DFT results

| Formula | Space group | Method | Remark | Result |
|---|---|---|---|---|
| KGdSeS | P2/m | PBEsol | - | conventional cell volume 217.6 Å³; number of formula units Z 2; volume per atom 27.20 Å³ |
| ilmenite NiTiO₃ | R3̄ | PBE | - | conventional cell volume (hexagonal axes, Z = 6) 306.6 Å³ |
| NaCl-type KBr | - | r²SCAN+rVV10 | - | conventional cell volume 279.8 Å³; number of atoms in the cell 8 |
| ordered CsCaP₀.₅As₀.₅ | P4mm | PBEsol | - | conventional cell volume (6 atoms) 208.2 Å³ |
| Sr2CaAu | P4mm | r2SCAN | - | conventional cell volume 149.3 Å³; number of atoms in the cell 4 |
| InAlN2 | Pna21 | MACE-MPA-0 (machine-learned potential) | - | conventional cell volume (16 atoms) 207.9 Å³ |
| BiAsO₄ | I4₁/amd | r2SCAN | - | conventional cell volume 341.8 Å³; number of atoms in the cell 24 |
| Ni2V4O9 | Cc | r²SCAN+U | - | conventional cell volume 592.2 Å³; number of formula units Z 4 |
| SrPdGe₃ | I4mm | r²SCAN+rVV10 | - | conventional cell volume 203.9 Å³; number of atoms in the cell 10 |
| Mn₆GaGe | P6̄m2 | r²SCAN+rVV10 | - | conventional cell volume 110.9 Å³; number of formula units Z 1 |
| La3YNi4O10 | Pm | r2SCAN | - | conventional cell volume 228.8 Å³; number of atoms in the cell 18 |
| CaMgGe | Pnma | r²SCAN+rVV10 | - | conventional cell volume 274.7 Å³; number of formula units Z 4 |
| SiO2 | P6422 | PBEsol | - | conventional cell volume (9 atoms) 124.7 Å³ |
| Sr₂TiBiS₆ | R3̄ | r2SCAN | - | conventional cell volume (hexagonal axes) 737.0 Å³; number of formula units Z 3 |
| CuTa₄Te₄ | Pbam | rev-vdW-DF2 | - | conventional cell volume (Z = 4) 923.4 Å³; volume per atom 25.65 Å³ |
| MnNi₅ | P2/m | r2SCAN | - | conventional cell volume (Z = 2) 132.7 Å³ |
| BaPd(IO₃)₄ | P1 | revPBE | it relaxed far from the starting structure | conventional cell volume 363.1 Å³; number of formula units Z 1; volume per atom 20.17 Å³ |
| CrWO₄ | C2/m | r2SCAN | - | conventional cell volume (Z = 4) 250.6 Å³ |
| Pb3SnTe4 | R-3m | r2SCAN | - | conventional cell volume (hexagonal axes, 24 atoms) 821.9 Å³ |
| ScNbO4 | F-43m | vdW-DF3-opt1 | - | conventional cell volume 680.2 Å³; number of atoms in the cell 24 |
| Sc3Cu2Zn3 | P-62m | r2SCAN | - | conventional cell volume 137.1 Å³; number of formula units Z 1 |
| MgPb3S4 | C2/m | PET-OMat-S (machine-learned potential) | - | conventional cell volume 397.5 Å³; number of formula units Z 2 |
| CsKI3 | I4/mmm | r²SCAN+rVV10 | - | conventional cell volume (20 atoms) 981.6 Å³ |
| Pb₃SnS₄ | P4/mmm | HSE06 | - | conventional cell volume 208.9 Å³; number of formula units Z 1 |